First-principles data

| formula | space group | functional | calculated least direct gap by G0W0 with spin-orbit coupling [eV] | calculated excess of the least direct gap over the band gap by G0W0 with spin-orbit coupling [eV] |
|---|---|---|---|---|
| Zr3AcBa2AsO8 | P4mm | G₀W₀@r²SCAN (with r²SCAN's spin-orbit coupling added) | 1.93 | 0.00 |